Simulation summary

[DFT-r2SCAN] monoclinic lutetium tantalum oxide (LuTa3O9) [P2_1/m, No. 11]: elastic tensor component C44 = 58.7 GPa, elastic tensor component C55 = 128 GPa, elastic tensor component C66 = 65.8 GPa, elastic tensor component C15 = -0.4 GPa, elastic tensor component C25 = 14.5 GPa, elastic tensor component C35 = -5.0 GPa
[DFT-HSE06] β-carborundum, nearest-neighbor O(C)–Al(Si) pair: total magnetic moment in charge state +1 = 0 μ_B
[DFT-HSE06] rhombohedral thallium thulium selenide (TlTmSe2) [R-3m, No. 166], CB electrons: (PF/τ)_max (300 K) = 15 ×10¹⁰ W/(m K² s), (PF/τ)_max (600 K) = 41 ×10¹⁰ W/(m K² s), (PF/τ)_max (900 K) = 79 ×10¹⁰ W/(m K² s)
[DFT-r2SCAN] L10 iron palladium, temperature: 600 K (remark: metallic, and in good metals electrons carry most of the heat; by PBEsol, their part is 320 W/(m K) at 300 K; the lattice part leaves out scattering by electrons, so may be too high): a-axis lattice thermal conductivity = 4.3 W/m-K, lattice thermal conductivity κl in the b direction = 4.3 W/m-K, lattice thermal conductivity along the c axis = 3.4 W/m-K
[DFT-r2SCAN] Sc3WRu4 [R-3m]: electric field gradient (EFG) Vzz at tungsten nuclei = -3.58 ×10²¹ V/m², W-site field-gradient asymmetry parameter = 0.00
[DFT-r2SCAN] tetragonal hafnium platinum antimonide (Hf3Pt4Sb4) [I-42m, No. 121]: number of electrons in occupied 5p states per Sb atom = 3.6, DOS-weighted average of E − E_VBM over occupied Sb 5p states = -3.30 eV
[DFT-r2SCAN] orthorhombic Y3Pd5 intermetallic [Cmcm, No. 63]: lowest antisite pair formation energy = 1.88 eV
[DFT-r2SCAN] orthorhombic Sc11Ni4Al9 intermetallic [Cmmm, No. 65]: unscreened free-carrier plasma energy ħω_p = 2.74 eV, minimum unscreened plasma energy over polarizations = 1.51 eV, ħω of the lowest plasmon = 14.51 eV, plasmonic quality factor −ε1/ε2 at 633 nm = 0.02, solar absorptance of an opaque sample = 43 %, fraction of daylight transmitted by a 10-nm-thick film = 23 %
[DFT-r2SCAN] tetragonal Fe4Ni5 intermetallic [P4/mmm, No. 123]: shear modulus μ = 90 GPa, elastic modulus = 234 GPa
[PBEsol on HSE06 bands + SOC] diamond cubic elemental silicon [Fd-3m, No. 227], p-type transport: m*_DOS (all valleys, 300 K) = 0.86 m_0, band-edge effective density of states at T = 300 K = 2.0 ×10¹⁹ per cm³, modelled thermopower at 300 K for a carrier density of 1 × 10¹⁸ cm⁻³ = 430 μV K⁻¹, PF_max (model, 300 K) = 56 μW/(cm K²), optical permittivity ε_opt = 11.6, εs = 11.6
[DFT-r2SCAN] trigonal PbTc2O3F6 [P-3m1, No. 164]: Tc–O nearest-neighbor distance = 1.83 Å, Tc–F nearest-neighbor distance = 1.96 Å, Pb–F nearest-neighbor distance = 2.41 Å
[r2SCAN+U] trigonal nickel palladium vanadium oxide (NiPdV2O8) [P-3m1, No. 164]: elastic tensor component C11 = 209 GPa, elastic tensor component C12 = 128 GPa, elastic tensor component C13 = 71.6 GPa, elastic tensor component C33 = 153 GPa, elastic tensor component C44 = 34.8 GPa, elastic tensor component C14 = -0.8 GPa